- Hf₀.₈Ca₀.₂O₁.₈/GaN gate stack: r2SCAN with hybrid band edges (remark: a learned potential made the glass) hole barrier 1.229 eV
- HfSiO₄–crystalline AuTa interface, interfacial oxygen 7 nm⁻²: r2SCAN with HSE06 band edges (remark: a learned potential made the glass; doubtful) hole barrier 3.741 eV
- Zr3Ta on amorphous HfO2: r2SCAN with HSE06 band edges (remark: a learned potential made the glass; doubtful) hole barrier 4.40 eV
- Al₂O₃–crystalline Pt₃Ir interface, interfacial oxygen 2 nm⁻²: r2SCAN with HSE06 band edges (remark: a learned potential made the glass; doubtful) hole barrier 2.604 eV
- MoTa on amorphous HfO2: r2SCAN with HSE06 band edges (remark: a learned potential made the glass; doubtful) hole barrier 4.086 eV
- Re3Pd on amorphous HfO2: r2SCAN with HSE06 band edges (remark: a learned potential made the glass; doubtful) hole barrier 3.541 eV
- Al₀.₈Ta₀.₂O₁.₇/4H-SiC gate stack: r2SCAN with hybrid band edges (remark: a learned potential made the glass) hole barrier 2.682 eV
- Hf₀.₆Ga₀.₄O₁.₈/4H-SiC gate stack: r2SCAN with hybrid band edges (remark: a learned potential made the glass) hole barrier 2.35 eV
- crystalline Nb3Al on amorphous ZrO2 with 7 O/nm² between them: r2SCAN with HSE06 band edges (remark: a learned potential made the glass; doubtful) hole barrier 4.028 eV
- largely disordered AlHf on amorphous ZrO2 with 7 O/nm² between them: r2SCAN with HSE06 band edges (remark: a learned potential made the glass; doubtful) hole barrier 4.29 eV
- ZrO₂–crystalline Mo₃YN₄ interface, interfacial oxygen 4.5 nm⁻²: r2SCAN with HSE06 band edges (remark: a learned potential made the glass; doubtful) hole barrier 3.329 eV
- HfO₂–In₃Pd interface: r2SCAN with HSE06 band edges (remark: a learned potential made the glass; doubtful) hole barrier 3.804 eV